When Ti2Co4Ga3 (space group P-3m1) is calculated with DFT-r2SCAN, the resistivity times mean free path along worst axis is 29.4 ×10⁻¹⁶ Ω m² and the spin polarisation of current is 88 %. When tetragonal Y₅Si₂Sb (space group I4/mcm, tetragonal) is calculated with DFT-r2SCAN, the resistivity times mean free path along worst axis is 35.8 ×10⁻¹⁶ Ω m² and the spin polarisation of current is 32 %. We ran DFT-r2SCAN on tetragonal Hf₂IrAu (space group P4/mmm, tetragonal) and found that its resistivity times mean free path along worst axis is 29.8 ×10⁻¹⁶ Ω m². When orthorhombic Fe₃Co (space group Cmme, orthorhombic) is calculated with DFT-r2SCAN, the resistivity times mean free path along worst axis is 12.1 ×10⁻¹⁶ Ω m² and the spin polarisation of current is 74 %. When orthorhombic NbPt₅Al₄ (space group Pmmm, orthorhombic) is calculated with DFT-r2SCAN, the resistivity times mean free path along worst axis is 14.8 ×10⁻¹⁶ Ω m². We ran DFT-r2SCAN on tetragonal ordered Zr₁.₅Ti₀.₅Pd (space group P4mm, tetragonal) and found that its resistivity times mean free path along worst axis is 16.8 ×10⁻¹⁶ Ω m². We ran DFT-r2SCAN on orthorhombic Zr₃AlO (space group Cmcm, orthorhombic) and found that its resistivity times mean free path along worst axis is 54.8 ×10⁻¹⁶ Ω m². When rhombohedral YAmN₂ (space group R3̄m, rhombohedral) is calculated with DFT-r2SCAN, the resistivity times mean free path along worst axis is 50.4 ×10⁻¹⁶ Ω m² and the spin polarisation of current is 99 %. When Ba6Pd3Ag (space group P21/m) is calculated with DFT-r2SCAN, the resistivity times mean free path along worst axis is 77.0 ×10⁻¹⁶ Ω m². When MgPdPt2B (space group P4/mmm) is calculated with DFT-r2SCAN, the resistivity times mean free path along worst axis is 14.7 ×10⁻¹⁶ Ω m². We ran DFT-r2SCAN on tetragonal NbPt₁₂Sn₃ (space group P4/mmm, tetragonal) and found that its resistivity times mean free path along worst axis is 63.9 ×10⁻¹⁶ Ω m². We ran DFT-r2SCAN on Ni9Sb2As (space group P4/mmm) and found that its resistivity times mean free path along worst axis is 14.1 ×10⁻¹⁶ Ω m² and its spin polarisation of current is 26 %. When tetragonal YZrRu₂ (space group P4/mmm, tetragonal) is calculated with DFT-r2SCAN, the resistivity times mean free path along worst axis is 11.8 ×10⁻¹⁶ Ω m². We ran DFT-r2SCAN on tetragonal NbRuRhSn (space group I4̄m2, tetragonal) and found that its resistivity times mean free path along worst axis is 42.7 ×10⁻¹⁶ Ω m². When orthorhombic Hf₂ZrC₃ (space group Pnma, orthorhombic) is calculated with DFT-r2SCAN, the resistivity times mean free path along worst axis is 32.1 ×10⁻¹⁶ Ω m². We ran DFT-r2SCAN on tetragonal UPb (space group I4₁/amd, tetragonal) and found that its resistivity times mean free path along worst axis is 21.4 ×10⁻¹⁶ Ω m². When K3AgMn2Br9 (space group P-3m1) is calculated with r2SCAN+U+rVV10, the resistivity times mean free path along worst axis is 96.1 ×10⁻¹⁶ Ω m² and the spin polarisation of current is 100 %. When monoclinic Y₂Sc₄Al₃N₃ (space group C2/c, monoclinic) is calculated with DFT-r2SCAN, the resistivity times mean free path along worst axis is 152 ×10⁻¹⁶ Ω m². When orthorhombic Sr₃Ca₄ (space group Immm, orthorhombic) is calculated with DFT-r2SCAN, the resistivity times mean free path along worst axis is 25.0 ×10⁻¹⁶ Ω m² and the spin polarisation of current is 5 %. When MoPd12Au3 (space group P4/mmm) is calculated with DFT-r2SCAN, the resistivity times mean free path along worst axis is 25.2 ×10⁻¹⁶ Ω m² and the spin polarisation of current is 2 %. We ran DFT-r2SCAN on tetragonal CaAg₃Zn (space group I4mm, tetragonal) and found that its resistivity times mean free path along worst axis is 14.4 ×10⁻¹⁶ Ω m². We ran DFT-r2SCAN on TiInBi (space group Fddd) and found that its resistivity times mean free path along worst axis is 37.3 ×10⁻¹⁶ Ω m². When MnCoRh4Ga2 (space group P4/mmm) is calculated with DFT-r2SCAN, the resistivity times mean free path along worst axis is 22.9 ×10⁻¹⁶ Ω m² and the spin polarisation of current is 73 %. We ran DFT-r2SCAN on orthorhombic NbCoRu₂ (space group Amm2, orthorhombic) and found that its resistivity times mean free path along worst axis is 17.4 ×10⁻¹⁶ Ω m². When monoclinic Ag₂ZnAl₂ (space group C2/c, monoclinic) is calculated with DFT-r2SCAN, the resistivity times mean free path along worst axis is 17.6 ×10⁻¹⁶ Ω m². We ran DFT-r2SCAN on monoclinic YCu₁₁Al (space group C2/m, monoclinic) and found that its resistivity times mean free path along worst axis is 15.6 ×10⁻¹⁶ Ω m². When monoclinic Ba₄InI₂Br (space group P2/m, monoclinic) is calculated with r2SCAN+rVV10, the resistivity times mean free path along worst axis is 62.8 ×10⁻¹⁶ Ω m². When hexagonal Hf₃Zr₃FeGa₂ (space group P6̄2m, hexagonal) is calculated with DFT-r2SCAN, the resistivity times mean free path along worst axis is 33.7 ×10⁻¹⁶ Ω m². When ScZrAl2 (space group Pmma) is calculated with DFT-r2SCAN, the resistivity times mean free path along worst axis is 18.0 ×10⁻¹⁶ Ω m² and the spin polarisation of current is -9 %. When rhombohedral Sc₂Mg₂Zn₁₅ (space group R3̄m, rhombohedral) is calculated with DFT-r2SCAN, the resistivity times mean free path along worst axis is 19.5 ×10⁻¹⁶ Ω m². We ran DFT-r2SCAN on orthorhombic ZnIn₂GaSn₂ (space group Ibam, orthorhombic) and found that its resistivity times mean free path along worst axis is 12.7 ×10⁻¹⁶ Ω m². When CaLaMg2Ge2 (space group P-3m1) is calculated with DFT-r2SCAN, the resistivity times mean free path along worst axis is 69.9 ×10⁻¹⁶ Ω m².